We ran r²SCAN on the Ca-Ag-Zn compound Ca₃AgZn in P2₁/m, No. 11 and found that its states at the Fermi level is 0.65 per eV per atom.